We ran PBEsol on rhombohedral VZrCN in R3m, rhombohedral (uniaxially strained by +1% along [0001]) and found that its density of states within about 0.2 eV of the Fermi level is 0.429 states/eV per atom, its mean Fermi velocity is 4.115 10⁵ m/s, its energy relative to the unstrained cell is 1.315 meV/atom and its uniaxial stress, positive in tension is 4.082 GPa.
When rhombohedral Mg₂Sc₂Ag₃ in R-3m, rhombohedral is calculated with rMS-RPBEl, the density of states within about 0.2 eV of the Fermi level is 0.509 states/eV per atom.